formula; symmetry; system; method; remark; result
LiSc2SnO; P4/mmm; -; DFT (r2SCAN); -; "Sc NQCC (absolute value) 20.0 MHz; position of the highest-frequency peak in the scandium NQR spectrum 3.97 MHz; zz component of the Sn electric-field-gradient tensor in its principal axis system -1.25 ×10²¹ V/m²; Sn quadrupolar asymmetry parameter ηQ 0.00; zz component of the O electric-field-gradient tensor in its principal axis system 0.63 ×10²¹ V/m²; O quadrupolar asymmetry parameter ηQ 0.00"
Na2NbI6; R-3; -; r2SCAN+rVV10; -; calculated bandgap energy 0.2 eV
Al3Si; Pm-3m; -; DFT (r2SCAN); -; "free-carrier plasma frequency 11.97 eV; root-mean-square Fermi velocity 14.5 ×10⁵ m/s; figure of merit ρ0λ 5.17 ×10⁻¹⁶ Ω m²"
Fddd Ag2SO4(001) on P-3m1 HfSe2(0001); -; -; r2SCAN+rVV10; -; "work of separation 0.35 J/m²; minimum interfacial distance 2.90 Å; interface dipole potential 0.59 eV"
TiNb2Si2; P4/mbm; -; r2SCAN+rVV10; -; formation enthalpy -0.8 eV/atom
CaZn5Al2; Immm; -; DFT (r2SCAN); -; "average QTAIM atomic volume of Ca 14.8 Å³; average QTAIM atomic volume of Zn 19.7 Å³; average QTAIM atomic volume of Al 14.3 Å³"
Pt3P2S8; P-3m1; -; r2SCAN+rVV10; -; "G-modulus 9.9 GPa; Young's modulus (Y) 25.0 GPa; Poisson's ratio ν 0.27; ρ_calc 4.88 g/cm3; modulus of hydrostatic compression 17.5 GPa; universal anisotropy factor AU 0.49"
CaPdIn; P-62m; -; DFT (r2SCAN); -; volume per atom 23 Å^3/atom
tetragonal YSi2 (103)/trigonal CaMg2Sb2 (0001) interface; -; -; r2SCAN+rVV10; -; "minimum interfacial distance 2.62 Å; interface dipole potential 0.773 eV"
Ni3S2; R32; (10-11) surface; DFT (r2SCAN); on (10−11), nearest to Ni; "r2SCAN activation energy for H2O dissociation from the gas phase 0.93 eV; activation barrier Ea for H2O(ads) dissociation calculated with the r2SCAN functional 1.53 eV; r2SCAN transition-state energy for H2O dissociation 0.93 eV; r2SCAN dissociative adsorption energy of H2O (adjacent fragments) 0.92 eV"
Nb4InSiC2; P-6m2; -; DFT (r2SCAN); -; "ratio of absorption cross-section to particle volume for a small sphere suspended in water at wavelengths of 400 to 700 nm 11 μm²/μm³; ratio of absorption cross-section to particle volume for a small sphere suspended in water at wavelengths of 700 to 1350 nm 5.4 μm²/μm³"
iron monoboride (FeB); Cmcm; ε_biax = +2.4% in the (001) plane, all other strains zero; DFT (r2SCAN); -; wavenumber of the lowest-lying optical phonon at the Brillouin zone centre (negative if imaginary) 222.0 cm-1